Compound & Space group & Method & Remark & Result & experiment \\
\hline
VWMoMn & F-43m & r²SCAN & - & magnetisation μ0M 0.11 T; spin polarization P at the Fermi energy 23 % & - \\
PtSi on GaP(001) & - & r²SCAN with HSE06 band edges & this method failed a lab check: a barrier's change between two contacts on one III–V crystal; this method failed a lab check: a barrier's change between two nitrides or other such compounds on Si or Ge & n-type Schottky barrier height 1.44 eV; p-type Schottky barrier height 0.796 eV & - \\
magnesium metagermanate (MgGeO3) & P21/m, #11 & r²SCAN and r²SCAN+rVV10 & - & frequency of the highest polar LO mode 931 cm⁻¹ & - \\
Sc5Ge2 & C2/c, #15 & r²SCAN & - & Sc-3d N(EF) per eV per Sc atom 0.71; Ge-4s N(EF) per eV per Ge atom 0.005; Ge-4p N(EF) per eV per Ge atom 0.081 & - \\
F-43m BP(110) covered by Pm-3m TiRu(110) & - & r²SCAN+rVV10 with HSE06 band edges & this method failed a lab check: a barrier's change between two metals on one substrate & n-type Schottky barrier height 0.97 eV; p-type Schottky barrier height 0.98 eV & - \\
MoF5 & C2/m & HSE06+D3 & D3 may have made this false & calculated bandgap energy 2.48 eV & - \\
Sm5Ru2 & C2/c, #15 & r²SCAN & - & atomic volume 27.3 Å³/atom & - \\
manganese(II) chromite (MnCr2O4) & Fd-3m, #227 & r²SCAN & - & site magnetic moment (max.) 3.93 μB; magnetisation μ0M 0.31 T; E(lowest non-FM order) − E(FM) -46 meV per magnetic atom & saturation moment per atom = 0.171 μB (spinel, 4 K) \\